Crystal & Symmetry & System & Functional & Remark & Result & observed \\
\hline
Cu₆Sn₅:Ni (6 Ni_Cu per 12 Cu sites) & - & - & r2SCAN & - & reaction volume change ΔV/V0 (elements → compound) -9.56 %; formation energy (E_form) -0.188 eV/atom; energy relative to the lowest-energy decomposition products -0.021 eV/atom & - \\
Ca2Ni4IrSb3 & P-4m2 & - & r2SCAN & - & E_above_hull 80 meV atom⁻¹; E_coh per atom 4.20 eV per atom; density of states at the Fermi level 0.75 per eV per atom; band-structure Sommerfeld coefficient γ_band 17.8 mJ/(mol K²); ρ 7.84 g/cc; formation energy with SOC -0.442 eV per atom & - \\
La2TeI2 & R-3m & - & r2SCAN+rVV10 & - & E_above_hull 0.0 meV atom⁻¹; E_coh per atom 4.51 eV per atom; density of states at the Fermi level 0.51 per eV per atom; band-structure Sommerfeld coefficient γ_band 6.00 mJ/(mol K²); ρ 5.68 g/cc; formation energy with SOC -1.722 eV per atom & - \\
ScHf4Zr3 & Pmm2 & - & r2SCAN & - & E_above_hull 40 meV atom⁻¹; E_coh per atom 5.80 eV per atom; density of states at the Fermi level 0.84 per eV per atom; band-structure Sommerfeld coefficient γ_band 15.84 mJ/(mol K²); ρ 9.47 g/cc; formation energy with SOC 0.018 eV per atom & - \\
B2 MoW & Pm-3m, #221 & - & PBEsol+DMFT & - & electronic specific heat coefficient 2.924 mJ/(mol K²) & - \\
AsPSr₂Zn & Cmc2₁, #36 & - & r2SCAN+rVV10 & - & entropy of lattice vibrations at 50 K 23.5 J/(mol K); entropy of lattice vibrations at 100 K 68.5 J/(mol K); entropy of lattice vibrations at 200 K 138.5 J/(mol K); entropy of lattice vibrations at 298 K 185.0 J/(mol K); entropy of lattice vibrations at 600 K 269.5 J/(mol K); entropy of lattice vibrations at 1000 K 333.0 J/(mol K) & - \\
AgInPoSe & I2₁2₁2₁, #24 & - & r2SCAN+rVV10 & - & E_above_hull 43 meV atom⁻¹; E_coh per atom 3.04 eV per atom; density of states at the Fermi level 0.001 per eV per atom; band-structure Sommerfeld coefficient γ_band 0.012 mJ/(mol K²); ρ 6.72 g/cc; formation energy with SOC -0.265 eV per atom & - \\
Hf2VFeAl2 & Amm2 & - & r2SCAN & - & E_above_hull 54 meV atom⁻¹; E_coh per atom 5.22 eV per atom; density of states at the Fermi level 0.69 per eV per atom; band-structure Sommerfeld coefficient γ_band 9.78 mJ/(mol K²); ρ 8.77 g/cc; formation energy with SOC -0.346 eV per atom & - \\
a-Nb₀.₆₁Ti₀.₃₉Ox & - & - & r2SCAN+rVV10 & a learned potential made the glass & lattice vibrational entropy at 300 K 2.24 k_B per atom; energy of zero-point motion 72.9 meV atom⁻¹ & - \\
CaGa₃Ni₂ & P6/mmm, #191 & - & r2SCAN & - & E_above_hull 60 meV atom⁻¹; E_coh per atom 3.77 eV per atom; density of states at the Fermi level 0.59 per eV per atom; band-structure Sommerfeld coefficient γ_band 8.34 mJ/(mol K²); ρ 6.43 g/cc & - \\
silicon(IV) selenide (SiSe₂) & P2₁/c, #14 & - & r2SCAN+rVV10 & - & constant-volume heat capacity at 50 K 24.0 J/(mol K); constant-volume heat capacity at 100 K 41.1 J/(mol K); constant-volume heat capacity at 200 K 58.5 J/(mol K); constant-volume heat capacity at 298 K 66.0 J/(mol K); constant-volume heat capacity at 600 K 72.3 J/(mol K); constant-volume heat capacity at 1000 K 73.8 J/(mol K) & - \\
InS₆Sc₃ & R3, #146 & - & r2SCAN & - & entropy of lattice vibrations at 50 K 22 J/(mol K); entropy of lattice vibrations at 100 K 81 J/(mol K); entropy of lattice vibrations at 200 K 198 J/(mol K); entropy of lattice vibrations at 298 K 284 J/(mol K); entropy of lattice vibrations at 600 K 449 J/(mol K); entropy of lattice vibrations at 1000 K 575 J/(mol K) & - \\
B₂Ca₂Rh₅Si & P4/mbm, #127 & - & r2SCAN & - & E_above_hull 50 meV atom⁻¹; E_coh per atom 5.55 eV per atom; density of states at the Fermi level 0.22 per eV per atom; band-structure Sommerfeld coefficient γ_band 5.2 mJ/(mol K²); ρ 7.97 g/cc & - \\
Sc2PtZn16 & R3m & - & r2SCAN & - & E_above_hull 14 meV atom⁻¹; E_coh per atom 2.24 eV per atom; density of states at the Fermi level 0.33 per eV per atom; band-structure Sommerfeld coefficient γ_band 15.0 mJ/(mol K²); ρ 7.80 g/cc; formation energy with SOC -0.275 eV per atom & - \\
CuZr₃ & Imm2, #44 & - & r2SCAN & - & E_above_hull 63 meV atom⁻¹; E_coh per atom 5.27 eV per atom; density of states at the Fermi level 0.83 per eV per atom; band-structure Sommerfeld coefficient γ_band 7.80 mJ/(mol K²); ρ 6.89 g/cc & - \\
Pd12Bi3Te & P4/mmm & - & r2SCAN & - & E_above_hull 54 meV atom⁻¹; E_coh per atom 3.84 eV per atom; density of states at the Fermi level 0.75 per eV per atom; band-structure Sommerfeld coefficient γ_band 28.2 mJ/(mol K²); ρ 12.27 g/cc; formation energy with SOC -0.154 eV per atom & - \\
PtAuSn6 & C2/m & - & r2SCAN & - & E_above_hull 60 meV atom⁻¹; E_coh per atom 3.72 eV per atom; density of states at the Fermi level 0.50 per eV per atom; band-structure Sommerfeld coefficient γ_band 9.44 mJ/(mol K²); ρ 8.44 g/cc; formation energy with SOC -0.145 eV per atom & - \\
Cu₂O₃Sr & Cmmm, #65 & - & r2SCAN & - & theoretical density at a temperature of 300 K 5.43 g/cc; static bulk modulus B0 90 GPa; bulk modulus (0 K) 87 GPa; bulk modulus (300 K) 85 GPa; isobaric heat capacity at 300 K 126.6 J/(mol K); specific heat capacity at 300 K 0.482 J g⁻¹ K⁻¹ & - \\
As₈PdPt₃ & R-3, #148 & - & PBEsol & - & mean linear thermal expansivity at 300 K 7.317 ppm/°C; heat-capacity-weighted average of the mode Grüneisen parameters at 300 K 1.518; heat capacity Cp at 300 K 280.9 J/(mol K); standard entropy at 298.15 K 359.2 J/(mol K) & - \\
Sr2Mg17 & P63/mmc & - & r2SCAN & - & constant-volume heat capacity at 50 K 125 J/(mol K); constant-volume heat capacity at 100 K 298 J/(mol K); constant-volume heat capacity at 200 K 416 J/(mol K); constant-volume heat capacity at 298 K 446 J/(mol K); constant-volume heat capacity at 600 K 467 J/(mol K); constant-volume heat capacity at 1000 K 471 J/(mol K) & - \\
Ag₂Au₃Sr₃ & Cmcm, #63 & - & r2SCAN & - & E_above_hull 18 meV atom⁻¹; E_coh per atom 3.29 eV per atom; density of states at the Fermi level 0.28 per eV per atom; band-structure Sommerfeld coefficient γ_band 5.28 mJ/(mol K²); ρ 8.44 g/cc; formation energy with SOC -0.617 eV per atom & - \\
La₂Mg₇ & R-3m, #166 & - & r2SCAN & - & E_above_hull 40 meV atom⁻¹; E_coh per atom 2.30 eV per atom; density of states at the Fermi level 0.74 per eV per atom; band-structure Sommerfeld coefficient γ_band 15.66 mJ/(mol K²); ρ 3.06 g/cc & - \\
amorphous Ni61Si33Ta6 & - & - & r2SCAN & a learned potential made the glass; some cells are partly ordered & lattice vibrational entropy at 300 K 3.28 k_B per atom; energy of zero-point motion 42.8 meV atom⁻¹ & - \\
VNi & P4/mmm & +1% uniaxial strain along [001] & PBEsol+DMFT & - & electronic specific heat coefficient 6.000 mJ/(mol K²) & - \\
Cu3Au-type Ir₃Ti & - & - & PET-OMAD-S (machine-learned potential) & - & mean linear thermal expansivity at 300 K 7.821 ppm/°C; heat-capacity-weighted average of the mode Grüneisen parameters at 300 K 2.484; heat capacity Cp at 300 K 96.12 J/(mol K); standard entropy at 298.15 K 131.80 J/(mol K) & - \\
Ni13In9 with Pd on 6 of 13 Ni sites & - & - & r2SCAN & - & reaction volume change ΔV/V0 (elements → compound) -12.6 %; formation energy (E_form) -0.330 eV/atom; energy relative to the lowest-energy decomposition products 0.053 eV/atom & - \\
NiPtRhSc & Pmmm, #47 & - & r2SCAN & - & E_above_hull 4 meV atom⁻¹; E_coh per atom 5.71 eV per atom; density of states at the Fermi level 0.64 per eV per atom; band-structure Sommerfeld coefficient γ_band 6.08 mJ/(mol K²); ρ 11.53 g/cc; formation energy with SOC -0.754 eV per atom & - \\
GaMn₂Ni₃ & P-3m1, #164 & - & r2SCAN & - & E_above_hull 21 meV atom⁻¹; E_coh per atom 4.21 eV per atom; density of states at the Fermi level 0.74 per eV per atom; band-structure Sommerfeld coefficient γ_band 10.44 mJ/(mol K²); ρ 8.09 g/cc & - \\
Ba₃Li₁₆Te₁₁ & R-3m, #166 & - & r2SCAN+rVV10, harmonic, at constant volume & - & harmonic heat capacity CV at 298 K (r2SCAN) 687 J/(mol K) & - \\
dicopper tin trisulfide (Cu₂SnS₃) & Cmc2₁, #36 & - & r2SCAN & - & constant-volume heat capacity at 50 K 45.6 J/(mol K); constant-volume heat capacity at 100 K 86.4 J/(mol K); constant-volume heat capacity at 200 K 125.4 J/(mol K); constant-volume heat capacity at 298 K 137.4 J/(mol K); constant-volume heat capacity at 600 K 146.4 J/(mol K); constant-volume heat capacity at 1000 K 148.2 J/(mol K) & Cu2SnS3 (phase not stated): heat capacity = 151 J/(mol K) (300 K) \\
GeLaPt₂Sb & P2₁/m, #11 & - & r2SCAN & - & E_above_hull 0.0 meV atom⁻¹; E_coh per atom 5.38 eV per atom; density of states at the Fermi level 0.38 per eV per atom; band-structure Sommerfeld coefficient γ_band 4.40 mJ/(mol K²); ρ 11.37 g/cc; formation energy with SOC -1.014 eV per atom & - \\
B₄GaSc₃ & Pmmm, #47 & - & r2SCAN & - & E_above_hull 65 meV atom⁻¹; E_coh per atom 5.74 eV per atom; density of states at the Fermi level 0.28 per eV per atom; band-structure Sommerfeld coefficient γ_band 5.20 mJ/(mol K²); ρ 4.27 g/cc & - \\